trigonal SnPbMgS3 (P3m1)
functional: PBEsol
bulk modulus K: 65 GPa

tetragonal Zn4PdHf5 (P4/mmm)
functional: r2SCAN
average volume per atom: 18 A^3/atom

rhombohedral Sb2SSe2 (R-3m)
functional: rev-vdW-DF2
single-crystal elastic constant C44: 24.09 GPa
Hill-averaged Poisson ratio: 0.240

tetragonal Au4Sr2GeSi3 (P-4m2)
functional: r2SCAN
bulk modulus K: 91 GPa

orthorhombic CuMg3Ca (Cmmm)
functional: r2SCAN
colour parameter L*: 91
CIELAB a*: 0.00
CIELAB b*: 2
chroma in the CIE L*a*b* colour space: 2

triclinic NpPbLi2Cl8 (P-1)
functional: r2SCAN+rVV10
300 K effective density of valence-band states N_V: 8.4e+19 cm⁻³
valence-band separation E_v1 − E_v2 within the VBM spin channel: 0.13 eV
E_VBM − E_VBM(opposite spin): 0.44 eV

Rb2LaScS4 (P-3m1)
functional: optB86b-vdW
average volume per atom: 27 A^3/atom

monoclinic HoNa3Cl6 (P21/c)
functional: r2SCAN+rVV10
elastic modulus c44: 11.4 GPa
elastic modulus c55: 9.3 GPa
elastic modulus c66: 15.7 GPa
elastic modulus c15: -1.1 GPa
elastic modulus c25: 0.0 GPa
elastic modulus c35: 3.6 GPa